Computed values

crystal & space group & functional & remark & result \\
\hline
Be₉C₃N₂ & I4̄m2 & r2SCAN & - & volume of the conventional unit cell (28 atoms) 190.1 Å³; volume per atom 6.790 Å³ \\
CaCs₂Cl₄ & I4/mmm & r²SCAN+rVV10 & - & unit cell volume 486.9 Å³; number of atoms in the cell 14 \\
Ag₂SiS₃ & Imm2 & r2SCAN & - & conventional cell volume (Z = 2) 253.6 Å³ \\
ordered LiBr₀.₂₅Cl₀.₇₅ & Pm3̄m & r2SCAN & - & cell volume V (8 atoms) 141.8 Å³ \\
Cu₃AuMg₂ & R3̄m & PET-OMat-S (machine-learned potential) & - & unit-cell volume (hexagonal axes) 280.8 Å³; number of formula units Z 3; volume per atom 15.60 Å³ \\
Rh₂BaGeAs & Fmm2 & r²SCAN+SOC & - & volume of the unit cell (20 atoms) 432.6 Å³ \\
CdMnGeO4 & Pnma & r²SCAN+U+rVV10 & - & unit cell volume 361.8 Å³; number of atoms in the cell 28 \\
Sb₂RuFeO₆ & Pmm2 & SevenNet-l3i5 (machine-learned potential) & doubtful: it relaxed to a cell whose proportions differ from the given one's by over 8% & unit cell volume 146.1 Å³; number of formula units Z 1; volume per atom 14.61 Å³ \\
ordered PbZr₀.₅Ti₀.₅O₃ & P4mm & AM05 & - & cell volume V 136.7 Å³; number of atoms in the cell 10 \\
Na7Co2O6 & C2/c & HSEsol & - & unit cell volume 832.8 Å³; number of atoms in the cell 60 \\
WTa₂TiN₄ & P3m1 & PET-OMAD-S (machine-learned potential) & - & unit cell volume (Z = 1) 81.75 Å³; volume per atom 10.22 Å³ \\
Sn2CGe & P-4m2 & SevenNet-l3i5 (machine-learned potential) & - & volume of the conventional unit cell 89.32 Å³; number of atoms in the cell 4 \\